DFT results

compound	space group	functional	result
Li2VOF4	Cc	r²SCAN+U	magnetic ordering (Curie) temperature 2.4 K; T<sub>MF</sub> 8.1 K; Curie-Weiss temperature θ<sub>CW</sub> 8.1 K; bandwidth of the spin-wave dispersion 8.2 meV; spin-wave stiffness 3.7 meV Å²; exchange stiffness constant A<sub>ex</sub> 0.02 pJ/m
NiTi<sub>3</sub>S<sub>6</sub>	R-3, No. 148	DFT-r2SCAN	magnetic ordering (Curie) temperature 189 K; T<sub>MF</sub> 243 K; Curie-Weiss temperature θ<sub>CW</sub> -171 K; bandwidth of the spin-wave dispersion 259 meV
La<sub>2</sub>ScAs<sub>2</sub>	P4/mbm, No. 127	DFT-r2SCAN	magnetic ordering (Curie) temperature 68 K; T<sub>MF</sub> 80 K; Curie-Weiss temperature θ<sub>CW</sub> 80 K; bandwidth of the spin-wave dispersion 102 meV
Ba4AgF10	R-3m	DFT-r2SCAN	magnetic ordering (Curie) temperature 1.5 K; T<sub>MF</sub> 3.2 K; Curie-Weiss temperature θ<sub>CW</sub> 3.2 K; bandwidth of the spin-wave dispersion 2.5 meV